{"compound": "AgGe2As3", "space_group": "Cc, monoclinic", "system": "T/K = 600", "method": "r²SCAN", "50% quantile of the κ_L-weighted phonon frequency distribution [1/cm]": 29, "90% quantile of the κ_L-weighted phonon frequency distribution [1/cm]": 98}
{"compound": "MgNiSnO4", "space_group": "Imma", "system": "at 600 K", "method": "r2SCAN+U", "50% quantile of the κ_L-weighted phonon frequency distribution [1/cm]": 65, "90% quantile of the κ_L-weighted phonon frequency distribution [1/cm]": 168}
{"compound": "NiAs-type TiS", "system": "T/K = 300", "method": "r²SCAN", "50% quantile of the κ_L-weighted phonon frequency distribution [1/cm]": 113, "90% quantile of the κ_L-weighted phonon frequency distribution [1/cm]": 214}
{"compound": "NiSiTe", "space_group": "Pca21, orthorhombic", "system": "T/K = 300", "method": "r²SCAN", "50% quantile of the κ_L-weighted phonon frequency distribution [1/cm]": 61, "90% quantile of the κ_L-weighted phonon frequency distribution [1/cm]": 130}
{"compound": "LiMnVF6", "space_group": "P42nm", "system": "at 300 K", "method": "r2SCAN+U", "50% quantile of the κ_L-weighted phonon frequency distribution [1/cm]": 65, "90% quantile of the κ_L-weighted phonon frequency distribution [1/cm]": 187}
{"compound": "MnGa2WO8", "space_group": "Cmmm, orthorhombic", "system": "T/K = 300", "method": "r2SCAN+U", "50% quantile of the κ_L-weighted phonon frequency distribution [1/cm]": 94, "90% quantile of the κ_L-weighted phonon frequency distribution [1/cm]": 318}
{"compound": "AgMnPdO4", "space_group": "Imma", "system": "at 600 K", "method": "r2SCAN+U", "50% quantile of the κ_L-weighted phonon frequency distribution [1/cm]": 61, "90% quantile of the κ_L-weighted phonon frequency distribution [1/cm]": 316}
{"compound": "CoAuO2", "space_group": "P63/mmc", "system": "at 300 K", "method": "r2SCAN+U", "50% quantile of the κ_L-weighted phonon frequency distribution [1/cm]": 140, "90% quantile of the κ_L-weighted phonon frequency distribution [1/cm]": 317}
{"compound": "Bi2Ga2Al2O9", "space_group": "Pbam, orthorhombic", "system": "T/K = 300", "method": "r²SCAN", "50% quantile of the κ_L-weighted phonon frequency distribution [1/cm]": 46, "90% quantile of the κ_L-weighted phonon frequency distribution [1/cm]": 196}
{"compound": "NiCoGeO4", "space_group": "Imma, orthorhombic", "system": "T/K = 300", "method": "r2SCAN+U", "50% quantile of the κ_L-weighted phonon frequency distribution [1/cm]": 80, "90% quantile of the κ_L-weighted phonon frequency distribution [1/cm]": 177}
{"compound": "Sr2YAlS5", "space_group": "Cmc21, orthorhombic", "system": "T/K = 600", "method": "r²SCAN", "50% quantile of the κ_L-weighted phonon frequency distribution [1/cm]": 50, "90% quantile of the κ_L-weighted phonon frequency distribution [1/cm]": 174}
{"compound": "spinel Dy2CdS4", "system": "T/K = 600", "method": "r2SCAN+rVV10", "50% quantile of the κ_L-weighted phonon frequency distribution [1/cm]": 27, "90% quantile of the κ_L-weighted phonon frequency distribution [1/cm]": 97}
{"compound": "BaSnV2O8", "space_group": "P-3", "system": "at 300 K", "method": "r²SCAN", "50% quantile of the κ_L-weighted phonon frequency distribution [1/cm]": 82, "90% quantile of the κ_L-weighted phonon frequency distribution [1/cm]": 346}
{"compound": "SrGeTeO6", "space_group": "P312, trigonal", "system": "T/K = 300", "method": "r²SCAN", "50% quantile of the κ_L-weighted phonon frequency distribution [1/cm]": 79, "90% quantile of the κ_L-weighted phonon frequency distribution [1/cm]": 238}
{"compound": "Cu2GaAlS4", "space_group": "I-42m, tetragonal", "system": "T/K = 600", "method": "r²SCAN", "50% quantile of the κ_L-weighted phonon frequency distribution [1/cm]": 38, "90% quantile of the κ_L-weighted phonon frequency distribution [1/cm]": 88}
{"compound": "CaSiTeO6", "space_group": "P312", "system": "at 600 K", "method": "r²SCAN", "50% quantile of the κ_L-weighted phonon frequency distribution [1/cm]": 101, "90% quantile of the κ_L-weighted phonon frequency distribution [1/cm]": 224}